Calculated properties

Task: estimate the DFT (r2SCAN) result for monoclinic Ti2Pd2Pt5 (C2/m).
Answer: volume 15.1 Å³ per atom

As measured, unstrained MgSe (phase not stated) has a refractive index of 2.44 (at 589 nm).
Q: What does DSH give for B3 MgSe ((001) plane strained biaxially by +3%)?
A: The onset of strong absorption (10 per μm) is 5.245 eV, the reflectance at 589 nm is 11.83 %, the refractive index at 589 nm is 2.048, the extinction coefficient at 589 nm is 0.000, the refractive index at 193 nm is 3.234 and the extinction coefficient at 193 nm is 0.874.

Task: estimate the WC result for monoclinic Ni2AuAgSn4 (P2/m).
Answer: formation energy -0.10 eV per atom

Task: estimate the DFT (r2SCAN) result for trigonal Cr2S3.
Answer: magnetisation 0.20 T

Task: estimate the DFT (r2SCAN) result for hexagonal Mg4MnB10 (P6/mmm).
Answer: nearest neighbours (B–B) 1.76 Å, nearest neighbours (Mn–B) 2.34 Å and nearest neighbours (Mg–B) 2.47 Å

Task: estimate the SevenNet-l3i5 (machine-learned potential) result for tetragonal Ba2AgPO6 (I4/m) (remark: doubtful: it relaxed to a cell whose proportions differ from the given one's by over 8%).
Answer: lowest optical phonon at the zone centre (negative if imaginary) -122.6 cm⁻¹

Task: estimate the PBEsol+D3(BJ) result for tetragonal Ca2MgAg4Ga3 (P-4m2).
Answer: calculated band gap 0.00 eV

Q: What does rMS-RPBEl give for tetragonal Ti2NiB2 (P4/mbm) (same cell size and shape as Ti2RuB2)?
A: The density of states within about 0.2 eV of the Fermi level is 0.854 states/eV per atom.